DFT results

| Formula | Symmetry | Method | Remark | Energy of formation [eV/atom] |
|---|---|---|---|---|
| C₉H₁₄CuF₃O₃S | No. 2 | r2SCAN+rVV10 | - | -0.49 |
| lutetium yttrium oxide (Lu₃YO₆) | No. 148 | SevenNet-0 (machine-learned potential) | - | -3.64 |
| lutetium tantalum carbide (LuTaC₂) | No. 166 | HSE06 | - | -0.70 |
| cadmium indium aluminum sulfide (Cd₃InAlS₆) | No. 160 | r2SCAN+D3(BJ) | - | -0.82 |
| molybdenum tetrafluoride | No. 136 | r2SCAN+U+rVV10 | - | -2.65 |
| Pt2HfSi | Pnma | r2SCAN | - | -1.08 |
| Hf₂SnSe₄Te₂ | No. 12 | LDA | doubtful: it includes the strain energy of another functional's geometry | -0.75 |
| MgSnSe2 | P-3m1 | HSE06 | - | -0.82 |
| C₄H₉PO₄Te | No. 7 | mBEEF | doubtful: it includes the strain energy of another functional's geometry | -0.48 |
| intermetallic Ni₂Pd₃ | No. 129 | PBEsol | - | 0.02 |
| Ta2MnPt9 | P4/mmm | BEEF-vdW | - | -0.58 |
| Sr3Ca2Al5Sn | P-6m2 | MS1 | doubtful: it includes the strain energy of another functional's geometry | -0.36 |
| CoPTe | Pbca | r2SCAN | - | -0.29 |
| Cr2PdAu8 | Immm | r2SCAN | - | -0.02 |
| thallium triiodide | No. 63 | r2SCAN+rVV10 | - | -0.33 |
| A15 vanadium-gallium | - | HSE06 | - | -0.46 |